First-principles data

Within the RPA on formation and cohesion (on r²SCAN's orbitals), double perovskite Ca2ScTaO6 is found to have a RPA atomization energy per atom of 6.47 eV/atom and a RPA formation energy of -3.49 eV/atom.